Compound	Space group	System	Theory	Result	lab value
B1 sodium hydride	-	P = 6 GPa	PET-OMAD-S (machine-learned potential)	Voigt–Reuss–Hill shear modulus 23.11 GPa; E_Hill 58.22 GPa; elastic constant C11 89.50 GPa; elastic constant C12 15.72 GPa; elastic constant C44 16.75 GPa; Poisson's ratio ν_H in the Hill approximation 0.259	-
monoclinic Pd6Ba3P3SbAs2	Cm	-	PET-OMAD-S (machine-learned potential)	Voigt–Reuss–Hill shear modulus 28.22 GPa; E_Hill 72.98 GPa; maximum phonon frequency at Γ (simulation cell) 291.6 cm⁻¹; ΔH_mix relative to BaPd2PAs (P4mm) and BaPd2PSb (P4mm) 5.212 meV atom⁻¹	-
metacinnabar (mercury sulfide)	-	-	PBEsol	Voigt–Reuss–Hill shear modulus 15.55 GPa; E_Hill 42.95 GPa; elastic constant C11 70.88 GPa; elastic constant C12 54.82 GPa; elastic constant C44 24.16 GPa; Poisson's ratio ν_H in the Hill approximation 0.381	C11 = 81.3 GPa (cubic), C12 = 62.2 GPa (β, 300 K), C44 = 26.4 GPa (β, 300 K)
GaF3	R-3c	-	PET-OMAD-S (machine-learned potential)	Voigt–Reuss–Hill shear modulus 44.10 GPa; E_Hill 93.80 GPa; elastic constant C11 81.93 GPa; elastic constant C12 -20.96 GPa; elastic constant C13 30.98 GPa; elastic constant C33 124.5 GPa	-
cubic Laves phase Rh2Sr	-	-	PET-OMAD-S (machine-learned potential)	Voigt–Reuss–Hill shear modulus 43.88 GPa; E_Hill 117.9 GPa; elastic constant C11 176.3 GPa; elastic constant C12 100.4 GPa; elastic constant C44 48.37 GPa; Poisson's ratio ν_H in the Hill approximation 0.344	-
B1 lanthanum phosphide	-	-	PET-OMAD-S (machine-learned potential)	Voigt–Reuss–Hill shear modulus 19.05 GPa; E_Hill 52.05 GPa; elastic constant C11 147.8 GPa; elastic constant C12 23.51 GPa; elastic constant C44 6.11 GPa; maximum phonon frequency at Γ (simulation cell) 167.1 cm⁻¹	-
antifluorite magnesium germanide	Fm-3m	-	PET-OMAD-S (machine-learned potential)	Voigt–Reuss–Hill shear modulus 35.30 GPa; E_Hill 85.24 GPa; elastic constant C11 95.54 GPa; elastic constant C12 25.04 GPa; elastic constant C44 35.33 GPa; Poisson's ratio ν_H in the Hill approximation 0.207	shear modulus = 46.8 GPa (Voigt average from measured stiffnesses), C11 = 118 GPa (single crystal, 298 K, adiabatic), C12 = 23 GPa, C44 = 46.5 GPa
trigonal Cd2MgS2Se	P3m1	-	MACE-MPA-0 (machine-learned potential)	Voigt–Reuss–Hill shear modulus 15.04 GPa; E_Hill 40.88 GPa; elastic constant C11 75.40 GPa; elastic constant C12 38.86 GPa; elastic constant C13 32.17 GPa; elastic constant C33 78.80 GPa	-